Crystal  Space group  Method  Result
Cs2 F10 O1 V2  P2/c  PBE+U  unit cell volume 606.9 Å³; number of formula units Z 2
Ag5 W1  R32  MACE-MPA-0 (machine-learned potential)  unit cell volume (hexagonal axes, 18 atoms) 313.7 Å³
Pd2 Sc2 Zn3  C2/m  DFT-r2SCAN  unit cell volume (Z = 2) 234.5 Å³
CaCu5-type LaNi5  P6/mmm  DFT-PBEsol  unit cell volume 81.95 Å³; number of formula units Z 1
Ca1 F4 Fe1  I4/mcm  MACE-MPA-0 (machine-learned potential)  unit cell volume 319.1 Å³; number of atoms in the cell 24
wurtzite GaSb  P63mc  vdW-DF-C09  unit cell volume (Z = 2) 117.4 Å³
PdSe  Fm-3m  PET-OMAD-S (machine-learned potential)  unit cell volume 139.9 Å³; number of formula units Z 4
Pr2NiMnO6  P21/c  DFT-r2SCAN  unit cell volume 229.2 Å³; number of formula units Z 2; volume per atom 11.46 Å³